First-principles data

At the r2SCAN level, Cr₃Pt₅ (space group Cmmm, no. 65) shows a states at the Fermi level per eV per atom of its element (Cr 3d) of 0.94 and a states at the Fermi level per eV per atom of its element (Pt 5d) of 0.67.